Formula; Space group; System; Method; Result
TaK₂SbO₆; Fm-3m; -; PBE; "density 6.10 g/cm³; energy above competing phases 44 meV/atom; cohesive energy 5.21 eV/atom"
RbY(TeO3)2; P21/c; temperature: 300; r2SCAN; free path beyond which half of the heat is carried at 300 K by the Boltzmann equation in r2SCAN 1.8 nm